DFT results

compound & space group & functional & result & experiment \\
\hline
C₁₈H₄F₄N₄S₄ & P1̄, No. 2 & r2SCAN+rVV10 shifted to the HSE06 gap & refractive index at 589 nm for light polarized at 40° to a 1.66; n (λ = 589 nm, E at 16° to b) 2.14; principal index of refraction at λ = 589 nm with vibration direction 37° from c 4.69 & - \\
bismuth orthotantalate (BiTaO₄) & Pnc2, No. 30 & r2SCAN shifted to the HSE06 gap + SOC & real part of the refractive index for E ∥ a at 589 nm 2.52; n_b(589 nm) 2.41; refractive index along the c axis at 589 nm 2.26 & - \\
AgBi₂F₁₂ & P1̄, No. 2 & r2SCAN+rVV10 shifted to the HSE06 gap & principal index of refraction at λ = 589 nm with vibration direction 20° from c 1.69; refractive index at 589 nm for light polarized at 29° to a 1.75; n (λ = 589 nm, E at 44° to b) 1.79 & - \\
EuF₄H₂ & Fddd, No. 70 & r2SCAN shifted to the HSE06 gap & real part of the refractive index for E ∥ a at 589 nm 1.48; n_b(589 nm) 1.47; refractive index along the c axis at 589 nm 1.44 & - \\
C₁₄H₂₀Br₃IN₂ & C2/c, No. 15 & r2SCAN+rVV10 shifted to the HSE06 gap & n_b(589 nm) 1.69; principal index of refraction at λ = 589 nm with vibration direction 26° from c 1.69; refractive index at 589 nm for light polarized at 44° to a 2.18 & - \\
CsO₈TaV₂ & P2₁/m, No. 11 & r2SCAN shifted to the HSE06 gap & principal index of refraction at λ = 589 nm with vibration direction 28° from c 2.00; n_b(589 nm) 2.01; refractive index at 589 nm for light polarized at 44° to a 2.04 & - \\
Ac₄F₂O₂Se₃ & P3̄m1, No. 164 & r2SCAN shifted to the HSE06 gap & index of refraction at 589 nm for light polarized perpendicular to the c-axis 2.26; refractive index along the c axis at 589 nm 2.33 & - \\
yttrium oxide bromide (YOBr) & R3̄m, No. 166 & r2SCAN+rVV10 shifted to the HSE06 gap & index of refraction at 589 nm for light polarized perpendicular to the c-axis 1.97; refractive index along the c axis at 589 nm 1.98 & - \\
aluminum(III) oxide (Al₂O₃) & P3̄1c, No. 163 & r2SCAN shifted to the HSE06 gap & index of refraction at 589 nm for light polarized perpendicular to the c-axis 1.70; refractive index along the c axis at 589 nm 1.69 & Al2O3 (phase not stated): refractive index 1.76 (at 630 nm, along c); Al2O3 (sapphire, R-3c): refractive index 1.76 (single crystal, at 1000 nm, in the basal plane) \\
Cl₄Fr₂Ni & I4/mmm, No. 139 & r2SCAN+U+rVV10 shifted to the HSE06 gap & index of refraction at 589 nm for light polarized perpendicular to the c-axis 1.82; refractive index along the c axis at 589 nm 1.80 & - \\
Al₂CdS₃Se & P1, No. 1 & r2SCAN shifted to the HSE06 gap & principal index of refraction at λ = 589 nm with vibration direction 19° from c 2.29; refractive index at 589 nm for light polarized at 35° to a 2.30; n (λ = 589 nm, E at 32° to b) 2.32 & - \\
Bi₂CaMg₂ & P3̄m1, No. 164 & r2SCAN+rVV10 shifted to the HSE06 gap & index of refraction at 589 nm for light polarized perpendicular to the c-axis 4.18; refractive index along the c axis at 589 nm 4.34 & - \\
TlIn4Br5 & Immm & r2SCAN+rVV10 shifted to the HSE06 gap & real part of the refractive index for E ∥ a at 589 nm 2.70; n_b(589 nm) 2.71; refractive index along the c axis at 589 nm 2.70 & - \\
LiNpMo2O8 & C2 & r2SCAN shifted to the HSE06 gap & refractive index approximately perpendicular to (001) at a wavelength of 589 nm 2.06; refractive index at 589 nm for light polarized at 4° to a 2.39; n_b(589 nm) 2.70 & - \\
LiBiMgF6 & P-31c & r2SCAN shifted to the HSE06 gap + SOC & index of refraction at 589 nm for light polarized perpendicular to the c-axis 1.63; refractive index along the c axis at 589 nm 1.64 & - \\
SiTe₄V₂ & P2₁/c, No. 14 & r2SCAN+rVV10 shifted to the HSE06 gap & refractive index approximately perpendicular to (001) at a wavelength of 589 nm 3.89; refractive index at 589 nm for light polarized at 7° to a 4.61; n_b(589 nm) 4.53 & - \\